At the r2SCAN+rVV10 level, cubic Pb2OsH6 in #225 shows a unit cell volume (Z = 4) of 423.7 Å³. At the r2SCAN level, Mg3Zn2S5 in I4/mmm shows a unit cell volume of 341.3 Å³ and a number of atoms in the cell of 20. According to TPSSh, tetragonal AuAgRb2H6 in #139 has a unit cell volume (20 atoms) of 331.6 Å³. According to r2SCAN+rVV10, tetragonal HgK2Se2 in #139 has a unit cell volume (10 atoms) of 367.4 Å³. According to r2SCAN+U, triclinic Ti2Fe3Li5O10 in #2 has a unit cell volume (Z = 1) of 185.4 Å³ and a volume per atom of 9.270 Å³. At the r2SCAN level, tetragonal SnAgSr2 in #123 shows a unit cell volume (4 atoms) of 125.6 Å³. At the PBEsol level, Ni2Al2Si in P3m1 shows a unit cell volume (Z = 1) of 64.45 Å³. At the r2SCAN level, rhombohedral NbHf4N5 in #160 shows a unit cell volume (hexagonal axes) of 342.6 Å³, a number of formula units Z of 3 and a volume per atom of 11.42 Å³. At the GFN1-xTB (tight binding) level, trigonal NbSi7C8 in #156 shows a unit cell volume of 185.7 Å³, a number of formula units Z of 1 and a volume per atom of 11.60 Å³. At the r2SCAN+rVV10 level, trigonal Ga2Ni2ScLa in #164 shows a unit cell volume of 108.9 Å³ and a number of atoms in the cell of 6. At the HSE06 level, tetragonal AgNi2Nb in #123 shows a unit cell volume of 56.04 Å³ and a number of formula units Z of 1. According to r2SCAN, trigonal InZnRbBr6 in #149 has a unit cell volume of 316.1 Å³, a number of formula units Z of 1 and a volume per atom of 35.12 Å³. At the r2SCAN level, BaPdSi2 in Pmmn shows a unit cell volume (8 atoms) of 182.8 Å³ and a volume per atom of 22.85 Å³. At the r2SCAN level, rhombohedral silver titanium phosphate in #167 shows a unit cell volume (hexagonal axes) of 1393 Å³ and a number of atoms in the cell of 108. According to rVV10, TiPtS3Te in P3m1 has a unit cell volume (6 atoms) of 129.6 Å³. At the r2SCAN level, WAlGe in P3212 shows a unit cell volume (9 atoms) of 134.1 Å³. At the PBE level, orthorhombic PbTiSrBaO6 in #25 shows a unit cell volume of 146.9 Å³, a number of formula units Z of 1 and a volume per atom of 14.69 Å³. According to r2SCAN+D3(BJ), orthorhombic CuO2F in #20 has a unit cell volume (Z = 4) of 163.8 Å³. At the r2SCAN+SOC level, trigonal Sn2Au2MgSr in #164 shows a unit cell volume (Z = 1) of 143.6 Å³ and a volume per atom of 23.93 Å³. At the vdW-DF-cx level, h-BN in P63/mmc shows a unit cell volume of 35.05 Å³ and a number of formula units Z of 2. According to r2SCAN, orthorhombic SrBaGe in #62 has a unit cell volume (12 atoms) of 437.8 Å³. At the r2SCAN level, tetragonal Ta4K3N8 in #81 shows a unit cell volume (Z = 1) of 300.5 Å³ and a volume per atom of 20.03 Å³. According to SevenNet-l3i5+D3(BJ) (machine-learned potential), orthorhombic lanthanum dititanate in #36 has a unit cell volume of 556.8 Å³ and a number of atoms in the cell of 44. At the r2SCAN+rVV10 level, orthorhombic Au2BaSe2 in #62 shows a unit cell volume of 576.8 Å³ and a number of atoms in the cell of 20. At the HSE06 level, trigonal Zn2BeCaS4 in #156 shows a unit cell volume (8 atoms) of 166.9 Å³. According to r2SCAN, Eu4Hf13N21 in P3 has a unit cell volume of 532.4 Å³ and a number of formula units Z of 1. At the PET-OMat-S+D3(BJ) (machine-learned potential) level, monoclinic Al4B3P7 in #8 shows a unit cell volume of 449.6 Å³, a number of atoms in the cell of 28 and a volume per atom of 16.06 Å³. According to r2SCAN, defect chalcopyrite mercury gallium selenide in #82 has a unit cell volume of 366.0 Å³, a number of atoms in the cell of 14 and a volume per atom of 26.14 Å³. At the PET-MAD-S 1.6 (machine-learned potential) level, orthorhombic Re2S2TeSe in #44 shows a unit cell volume of 481.5 Å³, a number of formula units Z of 4 and a volume per atom of 20.06 Å³. According to PET-OMat-S (machine-learned potential), Ag3Ir2Co5 in P3m1 has a unit cell volume of 137.8 Å³ and a number of formula units Z of 1. According to PET-OMat-S (machine-learned potential), cubic Co3Rh in #221 has a unit cell volume of 47.49 Å³ and a number of formula units Z of 1. According to rVV10, monoclinic Zr2VSe5S in #8 has a unit cell volume (18 atoms) of 429.1 Å³.